First-principles data

Calculations on Ti2PbBaO6 (space group I4mm, #107) with PBE yield a unit-cell volume of 281.2 Å³, a number of formula units Z of 2 and a volume per atom of 14.06 Å³.

Calculations on Sc15Si9C (space group P63mc) with r2SCAN yield a unit-cell volume of 949.0 Å³ and a number of formula units Z of 2.

Calculations on Th3LiSbO5 (space group P4/nmm, #129) with r2SCAN yield a unit-cell volume of 335.0 Å³, a number of formula units Z of 2 and a volume per atom of 16.75 Å³.

With PBEsol, we obtain for AuSrO2 (space group C2/m, #12) a unit-cell volume (16 atoms) of 249.1 Å³ and a volume per atom of 15.57 Å³.

With EAM (force field), we obtain for CuNiCo (space group I4mm, #107) a unit-cell volume of 67.61 Å³ and a number of formula units Z of 2.

Calculations on Ge2Si (space group I4/mmm, #139) with GFN1-xTB (tight binding) (remark: doubtful: it relaxed to a cell whose proportions differ from the given one's by over 8%) yield a unit-cell volume of 127.7 Å³ and a number of formula units Z of 2.

With PBEsol, we obtain for SmLiS2 (space group P4/mmm, #123) a unit-cell volume (Z = 1) of 83.24 Å³.

With r2SCAN, we obtain for zirconium dioxide (ZrO2) (space group P21/m, #11) a unit-cell volume (6 atoms) of 70.92 Å³.

Calculations on GeBi2Sb2Se7 (space group P3m1) with LDA yield a unit-cell volume of 302.6 Å³ and a number of atoms in the cell of 12.

Calculations on GaInPSb (space group Pmm2, #25) with CHGNet 0.3.0 (machine-learned potential) (remark: doubtful: it relaxed to a cell whose proportions differ from the given one's by over 8%) yield a unit-cell volume (4 atoms) of 109.5 Å³ and a volume per atom of 27.36 Å³.

With PBEsol, we obtain for Mg4SrGe3 (space group P4/mmm, #123) a unit-cell volume of 178.9 Å³ and a number of formula units Z of 1.

Calculations on IrNb (space group P21/m, #11) with SevenNet-l3i5 (machine-learned potential) (remark: doubtful: it relaxed to a cell whose proportions differ from the given one's by over 8%) yield a unit-cell volume of 65.73 Å³, a number of formula units Z of 2 and a volume per atom of 16.43 Å³.

With PET-OMat-S (machine-learned potential), we obtain for WV2TiO10 (space group Pmn21, #31) a unit-cell volume (28 atoms) of 454.0 Å³ and a volume per atom of 16.21 Å³.

With r2SCAN, we obtain for α-quartz silicon dioxide a unit-cell volume (9 atoms) of 113.6 Å³.

With r2SCAN, we obtain for Pb4Pd3K2 (space group R-3m, #166) a unit-cell volume (hexagonal axes, Z = 3) of 730.4 Å³.

Calculations on Zn3Li2SiSb4 (space group I-42m, #121) with PBEsol yield a unit-cell volume of 466.0 Å³ and a number of formula units Z of 2.